Calculated properties

r²SCAN predicts that Mn2BiTe (space group P4/nmm) has a cell volume of 232.6 Å³ and a number of atoms in the cell of 8.

BEEF-vdW gives Li2MgSnTe4 (space group I-4) a cell volume of 542.8 Å³ and a number of formula units Z of 2.

PET-OMat-S (machine-learned potential) predicts that Ga4P3N (space group P-43m) has a cell volume (8 atoms) of 146.5 Å³ and a volume per atom of 18.31 Å³.

r²SCAN predicts that Zr3Ru3GeSi2 (space group P-62m) has a cell volume of 145.3 Å³ and a number of formula units Z of 1.

r2SCAN+rVV10 gives Na3BN2 (space group C2/m) a cell volume (12 atoms) of 162.6 Å³.

revPBE predicts that SiGe (space group P-6m2) has a cell volume of 177.7 Å³ and a number of formula units Z of 4.

r2SCAN+rVV10 gives K2AsO2(N3) (space group Ama2) a cell volume (32 atoms) of 540.5 Å³.

r2SCAN+rVV10 predicts that CsAgHfSe2S (space group Pnma) has a cell volume (Z = 4) of 639.4 Å³.

HSE06 gives VMnGa (space group I4mm) a cell volume of 74.60 Å³, a number of formula units Z of 2 and a volume per atom of 12.43 Å³.

r²SCAN predicts that Ti3W2MoB4 (space group Amm2) has a cell volume (Z = 2) of 226.0 Å³.

r²SCAN gives Ni9Sn (space group Cmmm) a cell volume of 227.2 Å³ and a number of formula units Z of 2.

r2SCAN+U+rVV10 predicts that CrO3 (space group Ama2) has a cell volume (16 atoms) of 219.7 Å³.

BEEF-vdW gives CrF2 (space group P2_1/c) a cell volume (6 atoms) of 85.14 Å³.

MACE-MPA-0 (machine-learned potential) predicts that V2Mn3CoPb2 (space group R3m) has a cell volume (hexagonal axes) of 362.6 Å³, a number of atoms in the cell of 24 and a volume per atom of 15.11 Å³.

r²SCAN predicts that Zr4CN (space group Cmmm) has a cell volume of 199.7 Å³, a number of formula units Z of 2 and a volume per atom of 16.64 Å³.

r2SCAN+rVV10 gives Mg4CdTe5 (space group P3m1) a cell volume of 673.4 Å³ and a number of formula units Z of 2.

optB88-vdW gives KF (space group Fm-3m) a cell volume (Z = 4) of 150.3 Å³ and a volume per atom of 18.79 Å³.

r²SCAN gives CuHgTlTe3 (space group Cm) a cell volume of 392.9 Å³, a number of atoms in the cell of 12 and a volume per atom of 32.74 Å³.

HSE06 gives IrPt3 (space group Cmmm) a cell volume (Z = 2) of 118.6 Å³.

r²SCAN predicts that Ca6La6O3(BO3)8 (space group P-62m) has a cell volume (47 atoms) of 580.4 Å³ and a volume per atom of 12.35 Å³.

r²SCAN gives LiTaS3 (space group Cm) a cell volume of 406.6 Å³ and a number of formula units Z of 4.

r²SCAN gives YAgOSe (space group P4/nmm) a cell volume of 146.4 Å³ and a number of formula units Z of 2.

PBEsol gives In (space group Pm-3m) a cell volume (1 atom) of 27.33 Å³.

PBEsol predicts that Co6Al5Ge (space group Cmmm) has a cell volume of 271.2 Å³ and a number of atoms in the cell of 24.

r²SCAN gives ordered CaAl1.5In0.5O4 (space group Pm) a cell volume of 157.4 Å³ and a number of atoms in the cell of 14.

HSE06 gives Na3ScBr6 (space group P-31c) a cell volume (20 atoms) of 615.0 Å³ and a volume per atom of 30.75 Å³.

r²SCAN gives Ag2Cu3Cl8 (space group P-1) a cell volume (Z = 1) of 290.6 Å³.

r2SCAN+U predicts that KCoO2 (space group P4/nmm) has a cell volume of 114.2 Å³ and a number of atoms in the cell of 8.

r²SCAN predicts that Ca3Ni2Ge2 (space group Pbcm) has a cell volume (Z = 4) of 569.8 Å³ and a volume per atom of 20.35 Å³.

PBEsol gives MnNi2Al3 (space group P4/mmm) a cell volume (6 atoms) of 72.06 Å³.

PBEsol predicts that ordered Cs0.5Rb0.5GeBr3 (space group Pm) has a cell volume of 354.7 Å³ and a number of atoms in the cell of 10.

r²SCAN gives Ba4Pt3Si20 (space group Pm-3n) a cell volume (Z = 2) of 1116 Å³.